{"compound": "AuPdNiSc", "space_group": "I4̄m2", "method": "DFT-r2SCAN", "remark": "metallic, and in good metals electrons carry most of the heat", "ratio of bulk modulus to shear modulus": 2.72, "longitudinal wave speed cL [km/s]": 4.57, "sound velocity vT (shear mode) [km/s]": 2.27, "mean sound velocity vm [km/s]": 2.55, "θD [K]": 305, "minimal lattice thermal conductivity (k_min) [W/m·K]": 0.82}
{"compound": "Zn₃CrZr₄", "space_group": "P4/mmm", "method": "DFT-r2SCAN", "remark": "metallic, and in good metals electrons carry most of the heat", "ratio of bulk modulus to shear modulus": 2.25, "longitudinal wave speed cL [km/s]": 4.97, "sound velocity vT (shear mode) [km/s]": 2.62, "mean sound velocity vm [km/s]": 2.93, "θD [K]": 331, "minimal lattice thermal conductivity (k_min) [W/m·K]": 0.82}
{"compound": "Rb₂SbCl₃F₂", "space_group": "P1̄", "method": "r2SCAN+rVV10", "ratio of bulk modulus to shear modulus": 2.26, "longitudinal wave speed cL [km/s]": 3.08, "sound velocity vT (shear mode) [km/s]": 1.63, "mean sound velocity vm [km/s]": 1.82, "θD [K]": 184, "minimal lattice thermal conductivity (k_min) [W/m·K]": 0.41}
{"compound": "Mn₂YbGe₂", "space_group": "I4/mmm", "method": "DFT-r2SCAN", "remark": "metallic, and in good metals electrons carry most of the heat", "ratio of bulk modulus to shear modulus": 1.46, "longitudinal wave speed cL [km/s]": 4.18, "sound velocity vT (shear mode) [km/s]": 2.50, "mean sound velocity vm [km/s]": 2.76, "θD [K]": 313, "minimal lattice thermal conductivity (k_min) [W/m·K]": 0.74}
{"compound": "Ga₁₂Rh₆Ba", "space_group": "R3̄m", "method": "DFT-r2SCAN", "remark": "metallic, and in good metals electrons carry most of the heat", "ratio of bulk modulus to shear modulus": 2.36, "longitudinal wave speed cL [km/s]": 4.62, "sound velocity vT (shear mode) [km/s]": 2.40, "mean sound velocity vm [km/s]": 2.69, "θD [K]": 311, "minimal lattice thermal conductivity (k_min) [W/m·K]": 0.79}
{"compound": "RuMg₂₃Y₆", "space_group": "Fm3̄m", "method": "DFT-r2SCAN", "remark": "metallic, and in good metals electrons carry most of the heat", "ratio of bulk modulus to shear modulus": 2.08, "longitudinal wave speed cL [km/s]": 5.09, "sound velocity vT (shear mode) [km/s]": 2.76, "mean sound velocity vm [km/s]": 3.08, "θD [K]": 316, "minimal lattice thermal conductivity (k_min) [W/m·K]": 0.70}
{"compound": "AlTi₂ScC", "space_group": "P4/mmm", "method": "DFT-r2SCAN", "remark": "metallic, and in good metals electrons carry most of the heat", "ratio of bulk modulus to shear modulus": 1.29, "longitudinal wave speed cL [km/s]": 8.62, "sound velocity vT (shear mode) [km/s]": 5.32, "mean sound velocity vm [km/s]": 5.87, "θD [K]": 699, "minimal lattice thermal conductivity (k_min) [W/m·K]": 1.7}
{"compound": "A15 IrCr₃", "method": "DFT-r2SCAN", "remark": "metallic, and in good metals electrons carry most of the heat", "ratio of bulk modulus to shear modulus": 1.58, "longitudinal wave speed cL [km/s]": 5.32, "sound velocity vT (shear mode) [km/s]": 3.11, "mean sound velocity vm [km/s]": 3.45, "θD [K]": 436, "minimal lattice thermal conductivity (k_min) [W/m·K]": 1.2, "expt.": "Debye temperature 449 K (A15)"}
{"compound": "CdHg₂TeSe₂", "space_group": "Cmc2₁", "method": "r2SCAN+rVV10", "ratio of bulk modulus to shear modulus": 3.87, "longitudinal wave speed cL [km/s]": 3.02, "sound velocity vT (shear mode) [km/s]": 1.32, "mean sound velocity vm [km/s]": 1.49, "θD [K]": 142, "minimal lattice thermal conductivity (k_min) [W/m·K]": 0.32}
{"compound": "Al₂MgS₄", "space_group": "R3̄m", "method": "r2SCAN+rVV10", "ratio of bulk modulus to shear modulus": 1.80, "longitudinal wave speed cL [km/s]": 5.59, "sound velocity vT (shear mode) [km/s]": 3.16, "mean sound velocity vm [km/s]": 3.52, "θD [K]": 382, "minimal lattice thermal conductivity (k_min) [W/m·K]": 0.88}
{"compound": "Mn3P", "space_group": "Cmcm", "method": "DFT-r2SCAN", "remark": "metallic, and in good metals electrons carry most of the heat", "ratio of bulk modulus to shear modulus": 1.17, "longitudinal wave speed cL [km/s]": 5.90, "sound velocity vT (shear mode) [km/s]": 3.73, "mean sound velocity vm [km/s]": 4.11, "θD [K]": 521, "minimal lattice thermal conductivity (k_min) [W/m·K]": 1.4}
{"compound": "TbTe₃", "space_group": "Cmcm", "method": "r2SCAN+rVV10", "remark": "metallic, and in good metals electrons carry most of the heat", "ratio of bulk modulus to shear modulus": 1.85, "longitudinal wave speed cL [km/s]": 3.27, "sound velocity vT (shear mode) [km/s]": 1.83, "mean sound velocity vm [km/s]": 2.04, "θD [K]": 195, "minimal lattice thermal conductivity (k_min) [W/m·K]": 0.40, "expt.": "Debye temperature 180 K (approximate value)"}
{"compound": "RhTbSr₃O₆", "space_group": "R3̄c", "method": "DFT-r2SCAN", "ratio of bulk modulus to shear modulus": 1.82, "longitudinal wave speed cL [km/s]": 5.59, "sound velocity vT (shear mode) [km/s]": 3.15, "mean sound velocity vm [km/s]": 3.50, "θD [K]": 430, "minimal lattice thermal conductivity (k_min) [W/m·K]": 1.1}
{"compound": "Mn₂N", "space_group": "P4₂/mnm", "method": "DFT-r2SCAN", "remark": "metallic, and in good metals electrons carry most of the heat", "ratio of bulk modulus to shear modulus": 1.83, "longitudinal wave speed cL [km/s]": 5.96, "sound velocity vT (shear mode) [km/s]": 3.35, "mean sound velocity vm [km/s]": 3.73, "θD [K]": 493, "minimal lattice thermal conductivity (k_min) [W/m·K]": 1.4}
{"compound": "Li13Sn5", "space_group": "P-3m1", "method": "DFT-r2SCAN", "remark": "metallic, and in good metals electrons carry most of the heat", "ratio of bulk modulus to shear modulus": 1.18, "longitudinal wave speed cL [km/s]": 4.33, "sound velocity vT (shear mode) [km/s]": 2.73, "mean sound velocity vm [km/s]": 3.00, "θD [K]": 341, "minimal lattice thermal conductivity (k_min) [W/m·K]": 0.79}